Cs₂MgF₄ in I4/mmm by DFT (r2SCAN) → absolute value of the nuclear quadrupole coupling constant of magnesium 8.29 MHz, frequency of the uppermost Mg NQR line 2.49 MHz
CaLa₂Mg₃ in P4/mmm by DFT (r2SCAN) → elastic shear modulus 17.3 GPa, Young's modulus 43.8 GPa, Poisson's coefficient ν 0.26, mass density 3.42 g/cm^3, inverse volume compressibility 30.7 GPa, Ranganathan–Ostoja-Starzewski anisotropy index 3.5
Mg₉ZnIn₂ in P4/mmm by DFT (r2SCAN) → average Bader charge of Mg 1.02 e, average Bader charge of Zn -2.58 e, average Bader charge of In -3.30 e
Ba₃W₂O₉ in R-3m, electron transport by HSE06 + spin-orbit coupling → highest power factor normalised by the relaxation time at 300 K 4.6 ×10¹⁰ W/(m K² s), highest power factor normalised by the relaxation time at 600 K 12 ×10¹⁰ W/(m K² s), highest power factor normalised by the relaxation time at 900 K 22 ×10¹⁰ W/(m K² s)